Simulation summary

Formula & Symmetry & Functional & Result \\
\hline
K$_{2}$NiF$_{6}$ & Fm$\bar{3}$m & GGA-PBE & conventional cell volume 572.0 Å³; number of formula units Z 4; volume per atom 15.89 Å³ \\
CsBaBi & F$\bar{4}$3m & r2SCAN+rVV10 & unit cell volume (Z = 4) 647.2 Å³ \\
CsKGaInCl$_{6}$ & R3 & PET-MAD-S 1.6 (machine-learned potential) & unit-cell volume (hexagonal axes) 895.7 Å³; number of formula units Z 3; volume per atom 29.86 Å³ \\
Ba$_{2}$Nb$_{3}$WO$_{12}$ & R$\bar{3}$m & r2SCAN+U & unit-cell volume (hexagonal axes, 54 atoms) 847.3 Å³ \\